MgCu4Tl (F-43m) | DFT-HSE06 | cell volume: 361.7 Å³ | number of formula units Z: 4